DFT results

Crystal & Symmetry & Theory & Result \\
\hline
BaCa3CdTe5 & Cm & r2SCAN & unit-cell volume (Z = 2) 681.7 Å³; volume per atom 34.09 Å³ \\
Cs4AgI3 & Cmmm & r2SCAN & unit-cell volume 933.1 Å³; number of atoms in the cell 16 \\
SnHfO4 & Cmmm & PBEsol & unit-cell volume 147.7 Å³; number of atoms in the cell 12 \\
BiTaO4 & Pnc2 & r2SCAN & unit-cell volume (12 atoms) 164.6 Å³ \\
GaAlWO6 & P-421m & r2SCAN+rVV10 & unit-cell volume (18 atoms) 178.4 Å³; volume per atom 9.910 Å³ \\
LiBiSn2O6 & R3 & PET-MAD-S 1.6+D3(BJ) (machine-learned potential) & unit-cell volume (hexagonal axes, Z = 3) 372.9 Å³ \\
Ni9AlSn2 & P4/mmm & r2SCAN & unit-cell volume (Z = 1) 144.4 Å³ \\
RbKCaH4 & I4mm & OFR2 & unit-cell volume 275.3 Å³; number of formula units Z 2; volume per atom 19.66 Å³ \\
FrAl3O5 & C2/c & r2SCAN & unit-cell volume 1235 Å³; number of atoms in the cell 72 \\
Cu2HgTiTe4 & I-42m & PET-OMAD-S (machine-learned potential) & unit-cell volume 452.8 Å³; number of formula units Z 2 \\
Al2SeS & P-6m2 & CHGNet 0.3.0+D3(BJ) (machine-learned potential) & unit-cell volume 173.3 Å³; number of formula units Z 2 \\
Pb2CdS2Se & P1 & PET-OMat-S (machine-learned potential) & unit-cell volume (Z = 1) 167.0 Å³ \\